{"formula": "NaNbO₂", "sg": "P6̄m2", "xc": "MACE-MPA-0 (machine-learned potential)", "Voigt–Reuss–Hill shear modulus [GPa]": 60.78, "Hill Young's modulus EH [GPa]": 159.3, "elastic tensor component C11 [GPa]": 324.0, "elastic tensor component C12 [GPa]": 119.8, "elastic tensor component C13 [GPa]": 34.97, "elastic tensor component C33 [GPa]": 259.7}
{"formula": "Ag4Zn5", "sg": "I4/mmm", "xc": "PET-OMat-S (machine-learned potential)", "Voigt–Reuss–Hill shear modulus [GPa]": 17.20, "Hill Young's modulus EH [GPa]": 48.32, "elastic tensor component C11 [GPa]": 126.5, "elastic tensor component C12 [GPa]": 48.47, "elastic tensor component C13 [GPa]": 79.39, "elastic tensor component C33 [GPa]": 95.74}